Simulation summary

formula  space group  case  theory  frequency of the lowest Γ-point optical mode (negative values denote imaginary frequencies) [cm^-1]
In₂PbBi₂  C2/m  -  GGA-PBEsol  19.32
ZnSc₂In  Cmcm  -  GGA-PBEsol  49.97
In2GaAl2N5  R3m  -1% uniaxial strain along [1-100]  GGA-PBEsol  59.83
Cu₃Ga₂Al  P4/mmm  -  HSE06 hybrid DFT  84.46